Computed values

Task: estimate the r2SCAN+rVV10 result for ordered MoTe0.5Se1.5 (space group P3m1) (T = 600 K).
Answer: median speed (heat carriers along the best direction) 2.3 km/s and median lifetime (heat carriers along the best direction) 15 ps

Task: estimate the DFT-PBEsol result for a neutral Zn vacancy defect (8-fold site) in Mg5CuZn4 (space group P4/mmm) (pure-element reservoirs, 40-atom supercell).
Answer: formation energy 0.4 eV

Task: estimate the DFT-r2SCAN result for Ta6NiAu (space group Pm-3).
Answer: elastic constant (C11) 419 GPa, elastic constant (C12) 111 GPa and elastic constant (C44) 63.8 GPa

Q: What does r2SCAN+rVV10 give for ZnMnIn4S8 (space group Cm)?
A: The electrons per atom (filled shells, In 5p) is 1.5, the electrons per atom (filled shells, S 3p) is 4.8 and the band centre from the valence band top (filled shells, S 3p) is -3.02 eV.

Task: estimate the DFT-HSE06 result for CaAgInF6 (space group P42nm).
Answer: calculated band gap 4.0 eV

Task: estimate the rSCAN result for KAg2PSe4 (space group I222) (lattice fixed to that of KAu2PSe4).
Answer: calculated smallest direct gap 1.106 eV

Task: estimate the DFT-HSE06 result for F on O's site next to Nb on Hf's site in monoclinic HfO2 (space group P21/c).
Answer: metastable transition level above valence band (0/-1) 5.63 eV, metastable transition level below conduction band (0/-1) 0.06 eV, metastable transition level above valence band (-1/-2) 5.61 eV and metastable transition level below conduction band (-1/-2) 0.08 eV

Q: What does r2SCAN+rVV10 with HSE06 band edges give for tetragonal K2PtCl4(111) on tetragonal BiOBr(001)?
A: The valence offset (film less substrate) is 1.51 eV.

Task: estimate the DFT-HSE06 result for NaBaUCl6 (space group P-31c).
Answer: sizes of the largest moments within atomic spheres (U) 2.72 μB

Q: What does r2SCAN+rVV10 give for tetragonal Gd2BiO2(101) deposited on hexagonal CdS(10-10) (remark: this method failed a lab check: work of separation)?
A: The work of separation is 0.82 J/m².

Q: What does DFT-r2SCAN give for La2Ni5B4 (space group C2/m)?
A: The resistivity times mean free path along worst axis is 39.2 ×10⁻¹⁶ Ω m².

Task: estimate the HSE06 + SOC result for the InAs/AlAs0.25Sb0.75 heterojunction (substrate: AlAs0.25Sb0.75(001)).
Answer: electron barrier from the first layer into the second 1.232 eV, hole barrier from the first layer into the second -0.066 eV, calculated first layer's gap 0.307 eV and calculated second layer's gap 1.473 eV

Task: estimate the DFT-r2SCAN result for NiPt2Zn (space group Pmmm).
Answer: magnetic moment 0.0 μB/atom

Q: What does DFT-r2SCAN give for Mo2NiP (space group C2/m)?
A: The shear modulus is 100 GPa and the Young's modulus is 266 GPa.

Q: What does DFT-HSE06 give for Y3IrS2 (space group I4/mmm)?
A: The calculated band gap is 0.0 eV.

Q: What does DFT-r2SCAN give for Sr2CuTaO6 (space group Fm-3m)?
A: The formation energy is -2.6 eV/atom.

Q: What does DFT-r2SCAN give for the (110) face of Mg6Si2N (space group Fm-3m) (a half-occupied layer of Mg termination above Mg2Si2N)?
A: The work function is 3.0 eV.

Task: estimate the DFT-r2SCAN result for ScPt2Zn3 (space group P6/mmm).
Answer: mean Bader charge (Sc) 1.67 e, mean Bader charge (Pt) -1.17 e and mean Bader charge (Zn) 0.22 e

Q: What does mBEEF give for BiSeI (space group P21/m) ((100) plane strained biaxially by +1%)?
A: The hole mass (harmonic mean over directions) is 2.759 m_e.

Task: estimate the r2SCAN+rVV10 with HSE06 band edges result for the Li interstitial in PdSe2O5 (space group C2/c) (remark: further charges may be stable).
Answer: unpaired electrons (charge +1) 0.00 and unpaired electrons (charge 0) 1

Task: estimate the DFT-PBEsol result for Ti5Si2N3 (space group Immm).
Answer: density of states within about 0.4 eV of the Fermi level 0.651 states/eV per atom and highest zone-centre vibration of the computed cell 696.5 cm⁻¹

Q: What does r2SCAN+rVV10 give for C12H14Br2N2PdS (space group P-1)?
A: The electron mass (at 16° from b) is 1.2 m_e, the electron mass (at 21° from [011]) is 2.2 m_e and the electron mass (at 4° from the normal to the bc plane) is 13 m_e.

Task: estimate the DFT-r2SCAN result for GdAuIn (space group P-62m).
Answer: nearest neighbours (Au–In) 2.84 Å and nearest neighbours (Gd–Au) 3.10 Å

Q: What does HISS give for the (010) face of WIrRh (space group P21/m) (8.7 Å slab)?
A: The calculated band gap is 0.0 eV.

Q: What does r2SCAN+rVV10 give for amorphous Al62Y15Zr13La10 oxide (remark: a learned potential made the glass)?
A: The Cahill-Pohl minimum thermal conductivity at 300 K is 1.1 W/(m K), the Cahill-Pohl minimum thermal conductivity at high temperature is 1.3 W/(m K), the longitudinal speed of sound is 6.12 km/s and the transverse speed of sound is 3.25 km/s.

Q: What does r2SCAN with HSE06 band edges give for BaAl(BO3)F2 (space group P-62c) (remark: only lower bounds)?
A: The p type limit above valence band is 2.20 eV and the n type limit below conduction band is 1.90 eV.

Q: What does derived from first-order quasi-harmonic phonons in HSE06 (with r2SCAN's k-mesh correction) give for CaLaMgTaO6 (space group P21)?
A: The thermoelastic relaxation strength at 300 K by HSE06 is 12.35 parts per thousand.

Task: estimate the r2SCAN+rVV10 result for K2In3GaI6 (space group C2/m).
Answer: calculated least direct gap with spin-orbit coupling 2.15 eV

Task: estimate the r2SCAN+rVV10 result for ScInS3 (space group Cmc21).
Answer: gap slope with pressure -84.5 meV/GPa, calculated gap slope with log volume 2.95 eV, calculated least direct gap slope with log volume 2.46 eV and hydrostatic bulk modulus 34.9 GPa

Q: What does DFT-r2SCAN give for SrCuZn2In (space group Imm2)?
A: The volume is 21 Å³/atom.

Task: estimate the WC result for MgLa2Co2 (space group Cmmm).
Answer: density of states within about 0.2 eV of the Fermi level 1.192 states/eV per atom, spin polarisation near the Fermi level -30.04 % and largest spin moment on one atom 0.774 μB

Task: estimate the PET-OMAD-S (machine-learned potential) result for Cd4ZnHgSe6 (space group Cm).
Answer: volume 27 Å³/atom